formula & space group & system & functional & remark & result \\
\hline
amorphous Al0.5Si0.5O1.27N0.32 on GaN & - & - & dielectric-dependent PBE0 & a learned potential made the glass & calculated E$_g$ of the dielectric 6.89 eV \\
MgSn$_2$O$_3$ & No. 25 & nanosheet, 1 ML & r2SCAN+D3(BJ) & - & cleavage energy 0.40 J/m^2 \\
Zr2PbC & P63/mmc & - & r2SCAN & - & formation enthalpy -0.80 eV atom⁻¹ \\
MgK2RbBr5 & Immm & - & r2SCAN+rVV10 & - & energy separation ΔE to the next valence band 0.09 eV \\
IrPt$_3$(100) surface & No. 129 & film thickness 5.5 Å & PET-OMat-S (machine-learned potential) & - & surface energy γ 1.69 J/m^2 \\
Ba$_2$SrB$_{18}$(113) surface & No. 123 & 9 B termination above Ba$_2$Sr & r2SCAN & - & vacuum work function 3.89 eV \\
BaNiSi$_2$ & No. 166 & - & r2SCAN & - & reflectivity (450 nm) 38 %; reflectivity (550 nm) 34 %; reflectivity (633 nm) 35 %; reflectivity (650 nm) 35 % \\
VRuRhIr & No. 47 & - & r2SCAN & - & ⟨q$_{Bader}$⟩(V) 1.31 e; ⟨q$_{Bader}$⟩(Ru) -0.15 e; ⟨q$_{Bader}$⟩(Rh) -0.40 e; ⟨q$_{Bader}$⟩(Ir) -0.75 e \\
Ag$_2$Mg(SeO$_3$)$_2$ & No. 12 & - & r2SCAN & - & effective mass m$_n$* for electrons 21° away from [101] 0.50 m₀; effective mass m$_n$* for electrons 6° away from [10$\bar{1}$] 2.0 m₀; m$_e$*[010] 2.9 m₀ \\
GaAs0.1875Sb0.8125/InAs on Al0.8125Ga0.1875Sb(001) & - & - & HSE06 + spin-orbit coupling & - & E$_c$(second layer) - E$_c$(first layer) -0.585 eV; E$_v$(first layer) - E$_v$(second layer) 0.509 eV; calculated energy gap of the first layer 0.268 eV; calculated energy gap of the second layer 0.193 eV \\
Cu$_2$PtBr$_6$ & No. 148 & - & r2SCAN+rVV10 & - & atomic volume 24.7 Å³ per atom \\
Gd$_{10}$Si$_8$O$_3$ & No. 191 & - & r2SCAN & - & Gd 5d contribution to N(E$_F$) in states per eV per Gd atom 0.38; Gd 4f contribution to N(E$_F$) in states per eV per Gd atom 0.030; Si 3p contribution to N(E$_F$) in states per eV per Si atom 0.14; O 2p contribution to N(E$_F$) in states per eV per O atom 0.021 \\
Ta$_4$BTe$_8$ & No. 55 & - & r2SCAN+rVV10 & without LO-TO splitting & highest phonon wavenumber at q = 0 (without LO–TO splitting) 708 cm⁻¹ \\
NiTi$_3$V$_2$(PO$_4$)$_6$ & No. 146 & - & r2SCAN+U & - & calculated E$_g$ (direct) 0.89 eV \\
C$_{14}$H$_8$CuF$_4$O$_5$ & No. 2 & - & r2SCAN+rVV10 & - & E$_{hull}$ 263 meV/atom; cohesive energy (E$_{coh}$) 5.21 eV atom⁻¹; calculated density 1.94 g cm⁻³ \\
BaEuZnS3 & Cmcm & - & r2SCAN+rVV10 & - & magnitude of C$_Q$(Eu) 59.4 MHz; Eu NQR frequency ν$_{NQR}$ (highest line) 17.2 MHz; zz component of the Zn electric-field-gradient tensor in its principal axis system -4.38 ×10²¹ V/m²; asymmetry parameter of the electric field gradient at Zn 0.51; magnitude of C$_Q$(Zn) 12.9 MHz; Zn NQR frequency ν$_{NQR}$ (highest line) 3.70 MHz \\
12R-Rb$_2$LiFeF$_6$ & - & - & r2SCAN+U & the magnetic order is undecided & net spin moment 0.00 μ_B/atom \\
KNiIO6 & P312 & - & r2SCAN & - & conduction-band Fröhlich electron–phonon coupling constant 4.28; stabilisation energy of the electron polaron 204 meV; polaron-renormalized electron effective mass 13 m₀; Fröhlich electron-phonon coupling parameter for holes 4.45; polaron binding energy for holes 215 meV \\
stannite-type Cu$_2$CdSiTe$_4$ & - & - & r2SCAN+rVV10 & - & electron eff. mass (ab plane) 0.20 m₀; electron effective mass along c 0.28 m₀ \\
YScCu$_2$O$_2$TeSe & No. 44 & - & r2SCAN & doubtful & directionally averaged hole effective mass (harmonic mean) 0.576 m₀ \\
C$_{12}$H$_{12}$ClFN$_2$O$_3$ & No. 2 & - & r2SCAN+rVV10 & - & E$_{hull}$ 325 meV/atom; cohesive energy (E$_{coh}$) 4.82 eV atom⁻¹; calculated density 1.57 g cm⁻³ \\
SrCaZnSbAs & Cmc21 & - & r2SCAN+rVV10 & - & zz component of the Sb electric-field-gradient tensor in its principal axis system -14.9 ×10²¹ V/m²; asymmetry parameter of the electric field gradient at Sb 0.27; magnitude of C$_Q$(Sb) 196 MHz; Sb NQR frequency ν$_{NQR}$ (highest line) 57.8 MHz; zz component of the As electric-field-gradient tensor in its principal axis system 11.5 ×10²¹ V/m²; asymmetry parameter of the electric field gradient at As 0.59 \\
Cu2HgSiSe3S & Cm & N on S's site, in the growth that favours it most & r2SCAN with HSE06 band edges & - & formation energy at the VBM for charge state 0 3.29 eV; formation energy at the VBM for charge state -1 3.34 eV \\
SrCe$_2$Se$_2$F$_4$ & No. 139 & - & r2SCAN & - & average QTAIM atomic volume of Sr 15.9 Å³; average QTAIM atomic volume of Ce 18.9 Å³; average QTAIM atomic volume of Se 29.2 Å³; average QTAIM atomic volume of F 14.0 Å³ \\